First-principles data

monoclinic WSTe (space group C2/m, No. 12) / rVV10 / unit cell volume: 271.7 Å³ / number of formula units Z: 4
tetragonal CdSbInS₄ (space group I-4, No. 82) / PBEsol / unit-cell volume (14 atoms): 367.6 Å³
CdMgZn2Te4 (space group Pm) / r2SCAN+D3(BJ) / cell volume V: 247.3 Å³ / number of formula units Z: 1
tetragonal Ti₂TaNi₂Al₅ (space group P4/mbm, No. 127) / r²SCAN / unit-cell volume (20 atoms): 293.2 Å³